Computed values

Q: What does DFT-r2SCAN give for Fe₅Pd₆Au (space group Immm)?
A: The ΔEf is -0.12 eV/atom.

Q: What does DFT-r2SCAN give for Ruddlesden–Popper Sr₃Ti₂O₇?
A: The elastic modulus c11 is 293 GPa, the elastic modulus c12 is 81.4 GPa, the elastic modulus c13 is 91.4 GPa, the elastic modulus c33 is 273 GPa, the elastic modulus c44 is 83.0 GPa and the elastic modulus c66 is 102 GPa.

Task: estimate the r2SCAN shifted to the HSE06 gap result for Rb₃HgNp₂O₉ (space group P3̄m1).
Answer: computed absorption onset relative to the band gap 1.02 eV, direct absorption onset at α = 10 μm⁻¹ 3.67 eV, α at 589 nm (direct transitions only) 0.00 per μm and limiting efficiency of a 0.5-micrometre-thick solar cell based on the direct absorption spectrum 1.7 %

Q: What does DFT-HSE06 give for GdErO₂Br₂ (space group P4mm) (remark: 4f levels left out)?
A: The computed bandgap energy is 5.50 eV.

Q: What does DFT-r2SCAN give for CaRhIrGa2 (space group I-4m2)?
A: The B0 is 109 GPa.

Task: estimate the HSE06 with spin–orbit coupling result for positive charge carriers (holes) in AgInSeS (space group I2₁2₁2₁).
Answer: Seebeck coefficient at 600 K and a carrier concentration of 1e+18 cm⁻³ 623 μV K⁻¹, Seebeck coefficient at 600 K and a carrier concentration of 1e+19 cm⁻³ 427 μV K⁻¹, Seebeck coefficient at 600 K and a carrier concentration of 1e+20 cm⁻³ 247 μV K⁻¹ and Seebeck coefficient at 600 K and a carrier concentration of 1e+21 cm⁻³ 114 μV K⁻¹

Q: What does an independent-particle absorption spectrum (r2SCAN, shifted to HSE06's gap) give for NaScTi₂O₆ (space group R3̄) (gap: HSE06, wavelength: 589, thickness: 500)?
A: The computed absorption onset offset E_onset − Eg is 0.01 eV, the optical constant n at 589 nm is 1.98 and the Δn at 589 nm is 0.332.

Q: What does r2SCAN+rVV10 give for a-Si₀.₆₃Al₀.₃₇O₁.₁₀₅N₀.₄₇₃ (remark: a learned potential made the glass)?
A: The mass density is 2.804 g/cc, the elastic modulus is 140.760 GPa, the average cation coordination number is 4.092, the average bond length d_avg is 1.727 Å and the ΔE_form is -2.389 eV/atom.

Task: estimate the DFT-HSE06 result for the (100) facet of GeTe (space group Pnma) (terminated by Ge over Te, from the bulk band edges).
Answer: surface ionization potential 4.48 eV

Q: What does DFT-HSE06 give for the Te_Si defect in a-Si₃₆.₃₆O₄₅.₄₅N₁₈.₁₈ (mean over sites) (remark: this method failed its lab check in oxides; a learned potential made the glass; HSE06 spreads holes too much in silica; only 3 of 6 sites gave a value)?
A: The effective on-site correlation energy U at charge +1 is 0.81 eV and the effective on-site correlation energy U at charge 0 is 3.65 eV.

Task: estimate the GW (G₀W₀@r2SCAN) result for gamma-Ba₄Ta₂O₉ (space group P6₃/m).
Answer: computed maximum gap around the Fermi energy 5.548 eV and computed energy gap between occupied and unoccupied states 5.548 eV

Q: What does DFT-r2SCAN give for the (101) surface of Zn2MoO4(TeO3) (space group P21) (ending in Zn over O)?
A: The shift of the outer Zn atoms toward the vacuum, relative to the slab midplane is -0.53 Å.

Q: What does r2SCAN+U give for the (100) facet of Ca₂FeO₃Cl (space group P4/nmm) (terminated by Ca₂FeO₃Cl over Ca₂FeO₃Cl)?
A: The surface LUMO depth below the bulk conduction band minimum is 0.17 eV and the isotropic surface stress f (tensile positive) is 1.7 N/m.

Q: What does DFT-r2SCAN give for Nb9Te8 (space group P1)?
A: The ρλ along the worst axis is 174 ×10⁻¹⁶ Ω m².

Q: What does r2SCAN+rVV10 give for Cd(0001) bonded to Mo₂N(101) (anti-anatase type)?
A: The work of interfacial separation per unit area is 1.98 J m-2, the interfacial work of adhesion (bounded above by 2γ of the metal) is 0.919 J m-2, the wetting angle θ is 0 deg and the interface spacing is 2.10 Å.

Q: What does DFT-r2SCAN give for YCrSe₃ (space group Pnma)?
A: The hydrostatic pressure coefficient of the energy gap is -46.3 meV/GPa, the computed band-gap deformation potential dE_g/d ln V is 2.98 eV, the computed change in the smallest direct energy gap per unit volumetric strain is 2.98 eV, the d(log moment)/d(log volume) is 0.39 and the B is 64.3 GPa.